According to r2SCAN meta-GGA, Sr2AuSi3 (Fmmm) has a unit cell volume (Z = 16) of 2264 Å³.
According to r2SCAN meta-GGA, Y3Au4 (R-3) has a volume of the unit cell (hexagonal axes, 42 atoms) of 938.3 Å³.
At the HSE06 hybrid DFT level, cobalt phosphoselenide (Pmn2_1) shows a cell volume (6 atoms) of 88.27 Å³.
At the r2SCAN meta-GGA level, CuMg7Zn8Be15AlTe32 (P-42m) shows a cell volume of 1706 Å³ and a number of atoms in the cell of 64.
According to PET-MAD-S 1.6 (machine-learned potential), CuIF6 (P3m1) has a conventional cell volume (Z = 3) of 429.4 Å³ and a volume per atom of 17.89 Å³.
At the r2SCAN meta-GGA level, Ba2IrZnO6 (Fm-3m) shows a conventional cell volume (Z = 4) of 533.1 Å³ and a volume per atom of 13.33 Å³.
At the GGA-PBEsol level, AuSbTe (C2/c) (remark: doubtful: it relaxed to a cell whose proportions differ from the given one's by over 8%) shows a unit-cell volume of 621.9 Å³, a number of formula units Z of 8 and a volume per atom of 25.91 Å³.
At the GGA-PBEsol level, Al6N2P2SbAs (P1) (remark: doubtful: it relaxed to a cell whose proportions differ from the given one's by over 8%) shows a volume of the conventional unit cell of 213.0 Å³, a number of formula units Z of 1 and a volume per atom of 17.75 Å³.
At the r2SCAN meta-GGA level, LiYbCu2P2 (P-3m1) shows a volume of the unit cell (6 atoms) of 88.56 Å³.
According to GGA-PBEsol, CaAl2Po4 (I422) has a cell volume V (Z = 2) of 458.2 Å³.
According to GGA-PBEsol, Mo3Au5 (Pmm2) has a unit cell volume (8 atoms) of 131.4 Å³.
At the r²SCAN+rVV10 level, PbPdF6 (R-3) shows a cell volume V (hexagonal axes, 24 atoms) of 352.3 Å³ and a volume per atom of 14.68 Å³.
At the GGA-PBEsol level, KTiPI (R3m) shows a unit cell volume (hexagonal axes) of 310.9 Å³ and a number of formula units Z of 3.
According to r2SCAN meta-GGA, Ir4Si5 (P2_1/m) has a cell volume V of 260.8 Å³ and a number of formula units Z of 2.
At the GGA-PBEsol level, MgScAg10 (Imm2) shows a volume of the conventional unit cell (Z = 2) of 409.9 Å³.
According to GGA-PBE, ZrGeH2 (Pmm2) has a cell volume V of 155.1 Å³ and a number of atoms in the cell of 12.
At the GGA-PBEsol level, plutonium monosilicide (Pnma) shows a unit cell volume (Z = 4) of 167.4 Å³ and a volume per atom of 20.92 Å³.
At the DFT-LDA level, KGaSiS4 (I-4) shows a unit cell volume (14 atoms) of 324.9 Å³.
At the HSE06 hybrid DFT level, V2PdN (R3m) shows a cell volume V (hexagonal axes) of 135.8 Å³, a number of atoms in the cell of 12 and a volume per atom of 11.32 Å³.
According to r²SCAN+rVV10, K2ZnSiTe4 (I-42m) has a conventional cell volume of 498.9 Å³ and a number of atoms in the cell of 16.
According to GGA-PBEsol, MgScNO (P4/mmm) has a conventional cell volume (Z = 1) of 41.94 Å³.
According to GGA-PBEsol, Ce2Co2SnGeH2 (P4mm) has a conventional cell volume of 119.9 Å³, a number of formula units Z of 1 and a volume per atom of 14.99 Å³.
According to GGA-PBEsol, CaCd2P2 (P-3m1) has a unit cell volume (5 atoms) of 108.5 Å³.
At the r2SCAN meta-GGA level, Ba2MgAg6Zn (C2/m) shows a volume of the unit cell of 521.6 Å³ and a number of formula units Z of 2.
At the PBEsol+U level, K4CuAgSbBi (Cm) shows a unit cell volume of 530.8 Å³ and a number of formula units Z of 2.
According to MACE-MPA-0+D3(BJ) (machine-learned potential), M'-type lutetium tantalate has a unit cell volume of 141.5 Å³ and a number of formula units Z of 2.
At the GGA-PBEsol level, hexagonal manganese arsenide shows a unit cell volume of 58.96 Å³, a number of atoms in the cell of 4 and a volume per atom of 14.74 Å³.
According to GGA-PBEsol, YCu2As2 (P-3m1) has a unit cell volume of 90.24 Å³, a number of formula units Z of 1 and a volume per atom of 18.05 Å³.
According to r2SCAN meta-GGA, CsLiSO3·2H2O (Cm) has a cell volume of 304.3 Å³ and a number of formula units Z of 2.
According to RPBE, RuCo (R-3m) (remark: not the ground state) has a unit-cell volume (hexagonal axes) of 76.15 Å³, a number of atoms in the cell of 6 and a volume per atom of 12.69 Å³.
According to PET-OMat-S (machine-learned potential), Cs4TiGeCl12 (R-3m) has a unit-cell volume (hexagonal axes, 54 atoms) of 1780 Å³ and a volume per atom of 32.96 Å³.
According to r²SCAN-L, LiCdSeI (R3m) has a cell volume (hexagonal axes) of 365.2 Å³ and a number of atoms in the cell of 12.